HSE06+D3 predicts that orthorhombic Se₃Tb₂ (Pnma, No. 62) has a cell volume V of 468.0 Å³ and a number of formula units Z of 4. DFT (PBEsol) predicts that tetragonal Au₃Hf (I4/mmm, No. 139) has a unit cell volume of 141.1 Å³, a number of atoms in the cell of 8 and a volume per atom of 17.64 Å³. DFT (PBEsol) predicts that Mg2Zn4S3Se3 (P3m1) has a volume of the conventional unit cell (Z = 1) of 262.2 Å³. DFT-LDA predicts that ZrMoTiTe6 (R3) (remark: doubtful) has a unit cell volume (hexagonal axes) of 690.3 Å³ and a number of formula units Z of 3.